Computed values

WC-type ZrTe(10-10)/β-Mo2N(001) by r2SCAN+rVV10 => work of separation per unit area 1.25 J/m^2, minimum atom–atom distance between film and substrate 2.77 Å, CPD 0.826 eV
Pb2CdBeAs4 (I-42m, no. 121) by r2SCAN+rVV10 => phonon MFP at 50% of cumulative κ_L at 300 K from the Boltzmann transport equation with r2SCAN 175.8 nm, four-phonon contribution to the total scattering rate of heat-carrying phonons at 300 K (BTE, r2SCAN) 15.8 %